ZnScInSe3 (Cmcm) / r2SCAN+rVV10 shifted to the HSE06 gap / refractive index at long wavelengths: 2.96 / electronic permittivity: 8.78 / refractive index at 589 nm: 3.43 / birefringence at long wavelengths: 0.016 / birefringence at 589 nm: 0.107 / onset of direct absorption at 1 per μm: 2.14 eV